First-principles data

crystal; symmetry; case; experiment; theory; remark; result
YPt3Si; #107; -; -; DFT (r2SCAN); -; "N(EF) with SOC 0.47 per eV per atom; E_coh with spin-orbit coupling 5.97 eV per atom"
trigonal Ta2C(0001)/hexagonal MoP(0001) junction, lattice match 4; -; -; -; r2SCAN+rVV10; -; "work of separation 6.34 J m-2; minimum distance across the interface d_min 2.55 Å; interfacial contact potential -0.708 eV"
ScZrCo2Al; #44; (001) face, terminated by Sc over Co2Al and, on the other side, terminated by Zr over Co2Al; -; DFT (r2SCAN); -; "averaged surface energy E_surf 1.92 J m-2; average isotropic surface stress (positive = tensile) 3.2 N/m"
AgCuCdGeSe4; #82; -; -; PET-OMat-S (machine-learned potential); -; "lowest optical-branch frequency at the BZ center (negative for an imaginary mode) 36.30 cm⁻¹; κl,avg (300 K) 1.373 W/mK; in-plane (⊥ c) lattice thermal conductivity at 300 K 1.463 W/mK; c-axis phonon thermal conductivity κph at T = 300 K 1.192 W/mK; mean phonon thermal conductivity κph at 300 K, excluding phonon-isotope scattering 1.380 W/mK"
AlGaN (93.75% Al)/GaN, (0001) orientation, at the in-plane lattice constant of GaN; -; -; -; HSE06 + SOC; -; "electron barrier from Al0.9375Ga0.0625N into GaN -1.21 eV; computed Eg(Al0.9375Ga0.0625N) 4.93 eV; computed Eg(GaN) 3.22 eV"
ZrRe3S5Te3; #156; -; -; r2SCAN+D3(BJ); -; D(E) averaged from about 0.4 eV below to about 0.4 eV above EF 0.764 states/eV per atom
NaAuC2; P4/mmm; -; -; DFT (r2SCAN); -; "linear pressure coefficient of Eg -204 meV/GPa; computed band gap volume deformation potential 5.71 eV; computed direct-gap volume deformation potential aV 2.47 eV; modulus of hydrostatic compression 28.0 GPa"
YMg10Ag2; #69; -; -; DFT (r2SCAN); -; "CIELAB lightness L* 88; CIELAB a* 0.00; b* value -3; C* value in CIELAB color space 3"
gunningite (ZnSO4·H2O); -; -; formation enthalpy -1304.5 kJ/mol for ZnSO4(H2O) (298 K); r2SCAN+rVV10; -; E_form -1.47 eV per atom
Ti3AlC; #63; (021) face, terminated by a half layer of Ti over C; -; DFT (r2SCAN); -; workfunction 3.36 eV
TaNbMo8; Cmmm; -; -; vdW-DF3-opt1; -; D(E) averaged from about 0.4 eV below to about 0.4 eV above EF 0.541 states/eV per atom
Ti5WV4; #123; at 4 GPa; -; DFT (r2SCAN); -; K0 165 GPa
Al3RhC3; #166; random solid solution; -; DFT (r2SCAN); The cell didn't keep the structure that is given, since its atoms moved up to 1.4 Å from their sites, so its values are those of a distorted form; E_form 0.12 eV per atom
Ti4GaSn; P-6m2; -3% biaxial strain in the (11-20) plane; -; PET-OMAD-S (machine-learned potential); -; mean atomic volume 16.1 Å³/atom
Bi2GeO5; #36; -; -; DFT (r2SCAN); -; "square of the largest thickness-shear coupling factor k 12.9 %; highest transverse thin-film piezoelectric coefficient e31,f 1.80 C/m2; largest piezoelectric energy harvesting (PEH) figure of merit 9.6 GPa"
LaHfF7; #4; -; -; r2SCAN shifted to the HSE06 gap; -; "long-wavelength refractive index 1.46; ion-clamped dielectric constant 2.12; refractive index at 589 nm 1.46; long-wavelength Δn 0.012; birefringence at a wavelength of 589 nm 0.012; V-number 92"